CrPd5Au2 (I4/mmm); r2SCAN + spin-orbit coupling; MAE density: -0.91 MJ/m³; MAE: -0.70 meV per magnetic atom; spin contribution to the magnetization: 0.40 T
MgV4Rh5 (P4/mmm); r2SCAN + spin-orbit coupling; MAE density: 0.26 MJ/m³; MAE: 0.057 meV per magnetic atom
V12MnGe3 (Pmmm); r2SCAN + spin-orbit coupling; MAE density: 0.0002 MJ/m³; spin contribution to the magnetization: 0.06 T
RbMgMnCl6 (C2); r2SCAN + spin-orbit coupling; MAE density: 0.25 MJ/m³; MAE: 0.40 meV per magnetic atom; spin contribution to the magnetization: 0.18 T
MoPd12In3 (P4/mmm); r2SCAN + spin-orbit coupling; MAE density: 0.045 MJ/m³; MAE: 0.070 meV per magnetic atom
Co4Ni8Pt (C2/m); r2SCAN + spin-orbit coupling; MAE density: 0.93 MJ/m³; MAE: 0.069 meV per magnetic atom; magnetic anisotropy field H_K: 2.1 T; magnetic hardness parameter √(K/(μ₀M_s²)): 0.96; theoretical maximum energy product: 250 kJ/m³; spin contribution to the magnetization: 1.12 T
Cs3Fe2Cl9 (P-3m1); r2SCAN + spin-orbit coupling; MAE density: 0.041 MJ/m³; MAE: 0.049 meV per magnetic atom
SrFeRhGe2 (I-4m2); r2SCAN + spin-orbit coupling; MAE density: -0.53 MJ/m³; MAE: -0.31 meV per magnetic atom
MgTi2VO6 (R3); r2SCAN + spin-orbit coupling; MAE density: -0.024 MJ/m³
RhPd6Au (P4/mmm); r2SCAN + spin-orbit coupling; MAE density: 0.98 MJ/m³; MAE: 0.75 meV per magnetic atom; magnetic anisotropy field H_K: 6.7 T; magnetic hardness parameter √(K/(μ₀M_s²)): 3.02; theoretical maximum energy product: 27 kJ/m³; spin contribution to the magnetization: 0.37 T
Ta2MnAl3 (P63/mmc); r2SCAN + spin-orbit coupling; MAE density: -10.9 MJ/m³; MAE: -6.2 meV per magnetic atom
NbFe4Si2 (P42/mnm); r2SCAN + spin-orbit coupling; MAE density: -1.19 MJ/m³; MAE: -0.17 meV per magnetic atom; spin contribution to the magnetization: 1.20 T
CrVO4 (C2/m); r2SCAN + spin-orbit coupling; MAE density: 0.060 MJ/m³; MAE: 0.025 meV per magnetic atom; spin contribution to the magnetization: 0.51 T
AgCrS2 (R-3m); r2SCAN + spin-orbit coupling; MAE density: -0.34 MJ/m³; MAE: -0.17 meV per magnetic atom
NiIr3 (I4/mmm); r2SCAN + spin-orbit coupling; MAE density: 3.75 MJ/m³; MAE: 1.3 meV per magnetic atom; magnetic anisotropy field H_K: 35 T; magnetic hardness parameter √(K/(μ₀M_s²)): 8.16; theoretical maximum energy product: 14 kJ/m³; spin contribution to the magnetization: 0.27 T
Ti2Fe3Ir (P63/mmc); r2SCAN + spin-orbit coupling; MAE density: 1.43 MJ/m³; MAE: 0.25 meV per magnetic atom; magnetic anisotropy field H_K: 4.8 T; magnetic hardness parameter √(K/(μ₀M_s²)): 1.80; theoretical maximum energy product: 110 kJ/m³; spin contribution to the magnetization: 0.74 T
NbVS4 (Pm); r2SCAN + spin-orbit coupling; MAE density: 0.0037 MJ/m³; MAE: 0.0026 meV per magnetic atom
alpha-MnAs (P63/mmc); r2SCAN + spin-orbit coupling; MAE density: -0.47 MJ/m³; MAE: -0.10 meV per magnetic atom; spin contribution to the magnetization: 1.23 T; vs measured: magnetic anisotropy constant = -0.575 MJ/m³ (single crystal, uniaxial K1, hard axis parallel to c, torque and magnetization measurements), saturation magnetisation = 1.09 T (low temperature, T to 0 K)